PBEsol+DMFT gives Zr4CrN5 (zirconium chromium nitride) (R-3m, No. 166) (+3.6% uniaxial strain parallel to [0001]) a maximum dynamically screened moment of a d shell in the paramagnetic state of 2.248 μB and an instantaneous d-shell moment (maximum over sites) of 2.649 μB.

PBEsol+DMFT predicts that PtMn (P4/mmm) (+2.25% biaxial strain in the (110) plane) has a maximum dynamically screened moment of a d shell in the paramagnetic state of 3.967 μB and an instantaneous d-shell moment (maximum over sites) of 4.066 μB.

PBEsol+DMFT gives Co4N (Pm-3m) (-3% biaxial strain in the (111) plane) a maximum dynamically screened moment of a d shell in the paramagnetic state of 1.685 μB, an instantaneous d-shell moment (maximum over sites) of 1.905 μB and an effective mass enhancement of 3.067.

PBEsol+DMFT gives intermetallic CoRhNiAg (Cmm2, No. 35) a maximum dynamically screened moment of a d shell in the paramagnetic state of 1.572 μB, an instantaneous d-shell moment (maximum over sites) of 1.860 μB and an effective mass enhancement of 4.702.

PBEsol+DMFT predicts that intermetallic Mg2NiAl (P6_3/mmc, No. 194) (-0.75% uniaxial strain parallel to [1-100]) has a maximum dynamically screened moment of a d shell in the paramagnetic state of 0.018 μB, an instantaneous d-shell moment (maximum over sites) of 0.900 μB and an effective mass enhancement of 1.067.

PBEsol+DMFT predicts that intermetallic Ti3RuZn4 (P4/mmm, No. 123) has a maximum dynamically screened moment of a d shell in the paramagnetic state of 0.548 μB, an instantaneous d-shell moment (maximum over sites) of 1.801 μB and an effective mass enhancement of 1.313.

PBEsol+DMFT predicts that intermetallic IrRh5Ni3 (P31m, No. 157) has a maximum dynamically screened moment of a d shell in the paramagnetic state of 0.258 μB, an instantaneous d-shell moment (maximum over sites) of 1.296 μB and an effective mass enhancement of 1.507.

PBEsol+DMFT gives Ti2S2SeTe (Pm) a maximum dynamically screened moment of a d shell in the paramagnetic state of 0.126 μB, an instantaneous d-shell moment (maximum over sites) of 1.513 μB and an effective mass enhancement of 1.137.